Calculated properties

With r2SCAN+rVV10, we obtain for LaO(IO3) (P21/c) a V/N of 15.4 Å^3/atom.